Simulation summary

Crystal	Space group	Functional	Result
CdSr8Ba23O32	P4/mmm	r2SCAN0	volume of the conventional unit cell 1268 Å³; number of formula units Z 1
Pt4Mo	I4/m	PET-OMat-S (machine-learned potential)	unit cell volume 154.6 Å³; number of atoms in the cell 10; volume per atom 15.46 Å³